{"formula": "FeOCl-type titanium nitride iodide", "case": "titanium vacancy, in equilibrium with the phases into which the crystal would decompose", "xc": "r2SCAN+rVV10 with HSE06 band edges", "remark": "further charges may be stable", "formation energy with Fermi level at valence band top (charge +2) [eV]": 3.90, "formation energy with Fermi level at valence band top (charge -2) [eV]": 4.26, "formation energy with Fermi level at valence band top (charge -3) [eV]": 4.38, "formation energy with Fermi level at valence band top (charge -4) [eV]": 5.56}
{"formula": "Na2HgO2", "sg": "No. 139", "case": "oxygen-site carbon, in the growth that favours it most", "xc": "r2SCAN with HSE06 band edges", "formation energy with Fermi level at valence band top (charge +2) [eV]": 4.63, "formation energy with Fermi level at valence band top (charge +1) [eV]": 4.91, "formation energy with Fermi level at valence band top (charge 0) [eV]": 6.28, "formation energy with Fermi level at valence band top (charge -1) [eV]": 9.32}
{"formula": "Na8Ga2O7", "sg": "P21/c", "case": "Mg on Na's site, site 4e at -0.0 0.23 0.13, in the growth that favours it most", "xc": "r2SCAN with HSE06 band edges", "remark": "further charges may be stable", "formation energy with Fermi level at valence band top (charge +1) [eV]": -2.53, "formation energy with Fermi level at valence band top (charge 0) [eV]": 1.37}
{"formula": "NaYRuH6", "sg": "No. 216", "case": "yttrium-site magnesium, in the growth that favours it most", "xc": "r2SCAN with HSE06 band edges", "remark": "further charges may be stable", "formation energy with Fermi level at valence band top (charge +3) [eV]": 0.82, "formation energy with Fermi level at valence band top (charge +2) [eV]": 1.11, "formation energy with Fermi level at valence band top (charge +1) [eV]": 1.83, "formation energy with Fermi level at valence band top (charge 0) [eV]": 3.29, "formation energy with Fermi level at valence band top (charge -1) [eV]": 4.59}
{"formula": "Ge4Se3S", "sg": "P-1", "case": "Se on Ge's site, site 2i at 0.24 0.62 0.62, in the growth that favours it most", "xc": "r2SCAN+rVV10 with HSE06 band edges", "remark": "further charges may be stable", "formation energy with Fermi level at valence band top (charge +2) [eV]": 2.12, "formation energy with Fermi level at valence band top (charge +1) [eV]": 2.22, "formation energy with Fermi level at valence band top (charge 0) [eV]": 2.10, "formation energy with Fermi level at valence band top (charge -1) [eV]": 2.79, "formation energy with Fermi level at valence band top (charge -2) [eV]": 3.36}
{"formula": "La2O2Te", "sg": "I4/mmm", "case": "Mg on La's site, in the growth that favours it most", "xc": "r2SCAN with HSE06 band edges", "formation energy with Fermi level at valence band top (charge 0) [eV]": 1.97, "formation energy with Fermi level at valence band top (charge -1) [eV]": 1.98}
{"formula": "YCuS2", "sg": "No. 62", "case": "yttrium-site zirconium, in the growth that favours it most", "xc": "r2SCAN with HSE06 band edges", "formation energy with Fermi level at valence band top (charge +1) [eV]": -0.80, "formation energy with Fermi level at valence band top (charge 0) [eV]": 1.07, "formation energy with Fermi level at valence band top (charge -1) [eV]": 3.73, "formation energy with Fermi level at valence band top (charge -2) [eV]": 6.54, "formation energy with Fermi level at valence band top (charge -3) [eV]": 9.65}
{"formula": "LiAgBi2S4", "sg": "No. 10", "case": "bismuth vacancy, site 1e at 0.5 0.5 0, in the growth that favours it most", "xc": "r2SCAN with HSE06 band edges", "formation energy with Fermi level at valence band top (charge +1) [eV]": 1.60, "formation energy with Fermi level at valence band top (charge 0) [eV]": 1.33, "formation energy with Fermi level at valence band top (charge -1) [eV]": 1.33, "formation energy with Fermi level at valence band top (charge -2) [eV]": 1.33, "formation energy with Fermi level at valence band top (charge -3) [eV]": 1.34}
{"formula": "ordered In0.5Al0.5N", "sg": "No. 26", "case": "nitrogen self-interstitial, in equilibrium with the phases into which the crystal would decompose", "xc": "r2SCAN with HSE06 band edges", "remark": "further charges may be stable", "formation energy with Fermi level at valence band top (charge +2) [eV]": 1.20, "formation energy with Fermi level at valence band top (charge +1) [eV]": 1.71, "formation energy with Fermi level at valence band top (charge 0) [eV]": 3.55, "formation energy with Fermi level at valence band top (charge -1) [eV]": 5.94}
{"formula": "LiBaAs", "sg": "P-6m2", "case": "As vacancy, in the growth that favours it most", "xc": "r2SCAN+rVV10 with HSE06 band edges", "remark": "further charges may be stable", "formation energy with Fermi level at valence band top (charge +3) [eV]": -0.92, "formation energy with Fermi level at valence band top (charge +2) [eV]": -0.95, "formation energy with Fermi level at valence band top (charge +1) [eV]": -0.24, "formation energy with Fermi level at valence band top (charge 0) [eV]": 0.97}
{"formula": "SrAs2O6", "sg": "No. 162", "case": "arsenic self-interstitial, in the growth that favours it most", "xc": "r2SCAN with HSE06 band edges", "formation energy with Fermi level at valence band top (charge -1) [eV]": 9.99}
{"formula": "BaCu6Ge2S8", "sg": "No. 57", "case": "copper-site vanadium, site 8e at 0.05 0.0 0.63, in the growth that favours it most", "xc": "r2SCAN with HSE06 band edges", "remark": "further charges may be stable", "formation energy with Fermi level at valence band top (charge -4) [eV]": 11.12}
{"formula": "1T-HfSe2", "sg": "P-3m1", "case": "N on Se's site, in the growth that favours it most", "xc": "r2SCAN+rVV10 with HSE06 band edges", "formation energy with Fermi level at valence band top (charge 0) [eV]": 1.20, "formation energy with Fermi level at valence band top (charge -1) [eV]": 1.21}
{"formula": "calcium thiosilicate", "sg": "No. 62", "case": "silicon-site phosphorus, in the growth that favours it most", "xc": "r2SCAN with HSE06 band edges", "formation energy with Fermi level at valence band top (charge +1) [eV]": -1.21, "formation energy with Fermi level at valence band top (charge 0) [eV]": 1.72, "formation energy with Fermi level at valence band top (charge -1) [eV]": 4.01, "formation energy with Fermi level at valence band top (charge -2) [eV]": 8.15, "formation energy with Fermi level at valence band top (charge -3) [eV]": 12.33}
{"formula": "zinc orthosilicate-II", "case": "silicon self-interstitial, in the growth that favours it most", "xc": "r2SCAN with HSE06 band edges", "remark": "further charges may be stable", "formation energy with Fermi level at valence band top (charge +2) [eV]": -0.79, "formation energy with Fermi level at valence band top (charge +1) [eV]": 3.47, "formation energy with Fermi level at valence band top (charge 0) [eV]": 7.25}
{"formula": "Ag2ScInO4", "sg": "No. 164", "case": "antisite indium on the silver sublattice, in equilibrium with the phases into which the crystal would decompose", "xc": "r2SCAN with HSE06 band edges", "remark": "further charges may be stable", "formation energy with Fermi level at valence band top (charge +2) [eV]": 0.84, "formation energy with Fermi level at valence band top (charge +1) [eV]": 1.91, "formation energy with Fermi level at valence band top (charge 0) [eV]": 3.36}